DFT results

NiNbTe2 (space group Pmna) was studied in r²SCAN, where its magnetic moment equals 0.00 μB per atom.
NaGdSiS4 (space group P21) was studied in HSE06, where its magnetic moment equals 0.00 μB per atom.
tetragonal Sn$_2$Li (space group P4/mmm) was studied in r²SCAN, where its magnetic moment equals 0.00 μB per atom.
monoclinic Zn$_2$RaLi$_2$O$_4$ (space group C2/m) was studied in r²SCAN, where its magnetic moment equals 0.00 μB per atom.
Within r²SCAN, tetragonal Ca$_4$Li$_2$Si$_2$O$_9$ (space group I-42m) is found to have a magnetic moment of 0.00 μB per atom.
ThSi2N2 (space group P-3m1) was studied in r²SCAN, where its magnetic moment equals 0.00 μB per atom.
Within HSE06, cubic BeMg$_3$S$_4$ (space group P-43m) is found to have a magnetic moment of 0.00 μB per atom.
orthorhombic Ga$_2$MgGe$_2$O$_8$ (space group Cmce) was studied in r²SCAN, where its magnetic moment equals 0.00 μB per atom.